r²SCAN run on rubidium nickel selenide (Rb3Ni2Se4) (space group C2, no. 5) finished: cell volume V (Z = 2) = 555.8 Å³